With r²SCAN, we obtain for HfTiAs2 (P-6m2) a V/N of 18.5 Å^3/atom. Calculations on Pnma Co2Si(001) on I-42d SiO2(100) with r2SCAN+rVV10 yield a smallest cross-interface atomic separation of 1.71 Å. Calculations on LiTi₅N₆ (C2/m) with r²SCAN yield a V/N of 9.3 Å^3/atom. With HSE, we obtain for K3Mg2F7 (I4/mmm) (-3% biaxial strain in the (001) plane) a theoretical smallest valence-to-conduction band gap at the same k-point of 9.499 eV. With r²SCAN, we obtain for BaSb2O6 (P-31m) (at 300 K) a κ_L along a of 10 W/(m·K), a lattice thermal conductivity along the b axis of 10 W/(m·K) and a lattice thermal conductivity along the c axis of 4.0 W/(m·K). With r2SCAN+rVV10, we obtain for Sn₂SbSe₃ (Immm) an imaginary part of the dielectric constant due to interband transitions at 3 eV of 13 and an imaginary part of the dielectric constant due to interband transitions at 5 eV of 3.3. With r²SCAN, we obtain for RhSn2 (Fm-3m) (+1% biaxial strain in the (001) plane) a lowest zone-centre optic mode frequency (negative when imaginary) of 133.9 1/cm. Calculations on Mg₃Mn₂O₅ (R-3m) (double counting: following, bands: pbesol, kelvin: 600) with PBEsol+DMFT at 600 K yield a magnetic-ion PDOS normalized to the total DOS at the poorer DMFT gap edge (0 when the gap is absent or determined by a wide band) of 0.00 %. With r²SCAN, we obtain for Sr₂Zn₂Sb₂O (P6₃/mmc) a mean polar LO phonon energy of 28 meV. With r²SCAN, we obtain for Sr2Pt2Ga (C2/c) an imaginary part of the dielectric constant due to interband transitions at 3 eV of 7.9 and an imaginary part of the dielectric constant due to interband transitions at 5 eV of 6.2. Calculations on Fe₂Ag₃Ge (P6₃/mmc) with r²SCAN yield a V/N of 16.7 Å^3/atom. Calculations on Rh₈Pt₂Sn (C2/m) with r²SCAN yield a L* value of 90, a CIE a* of 0.00, a CIELAB b* (+ yellow, − blue) of 4 and a C* (CIELAB color) of 4. With r2SCAN with HSE06 band edges, we obtain for F substituting for S (F_S) in cuprous thiocyanate (P6₃mc) (in equilibrium with the phases into which the crystal would decompose) (remark: further charges may be stable) a defect formation energy E^f for a mid-gap Fermi level of 0.27 eV. With r2SCAN with HSE06 band edges, we obtain for Au₂Bi on a GaAs(110) substrate (remark: this method failed its lab check) a Schottky barrier to the conduction band of 0.69 eV and a Schottky barrier to the valence band of 0.54 eV. Calculations on Co substituting for vanadium (Co_V) in L10 VRh (1 in 16) with r²SCAN yield a DOS spin polarization near E_F of 2.69 % and a largest local magnetic moment (spin contribution) of 1.675 μB. Calculations on Cr substituting for Cu (Cr_Cu) in copper selenophosphate (I-42m) (site 4d at 0 0.5 0.25) with r2SCAN with HSE06 band edges yield a zero-phonon line for hole capture in charge state 0 of 0.65 eV, an E_rel (h⁺ capture at q = 0) of 0.05 eV, a photoluminescence peak energy for radiative recombination of a valence-band hole with the defect in charge state 0 of 0.60 eV and a FWHM at 300 K of the luminescence from hole capture by a centre of charge 0 of 0.11 eV. Calculations on HfZr₂Ru₃ (P-3m1) with r²SCAN yield a C11 of 318 GPa, a C12 of 127 GPa, a C13 of 148 GPa, a C33 of 297 GPa, a C44 of 114 GPa and a C14 of -28.5 GPa. Calculations on Mg₂MnN₃ (Cmc2₁) with r²SCAN (remark: without LO-TO splitting) yield a maximum zone-center phonon frequency (no LO-TO splitting) of 837 1/cm. With HSE, we obtain for Pb₂OFBr (Cmme) a highest Γ-point phonon frequency of the simulation cell of 441.1 1/cm. Calculations on ScFe₂Pd₉ (P4/mmm) with r²SCAN yield a V/N of 14.8 Å^3/atom. With r²SCAN, we obtain for Ba3Sr2CaO6 (C2) a ΔE_f of -2.90 eV atom⁻¹. Calculations on CsIn₅Br₆ (C2/m) with r2SCAN+rVV10 yield a hole mass along an axis tilted 4° from [101] of 0.33 mₑ, a m_h* (∥ b) of 0.67 mₑ and a hole mass along an axis tilted 4° from [10−1] of 2.4 mₑ. Calculations on the (120) surface of LiCa₇Mg₁₆F₄₈ (P1) with r²SCAN (remark: may be polar) yield a surface energy σ of 0.68 J/m^2. Calculations on Sr₄SnN₄ (P-1) with r²SCAN yield a first-neighbor distance r(Sn–N) of 2.10 Å and a first-neighbor distance r(Sr–N) of 2.51 Å.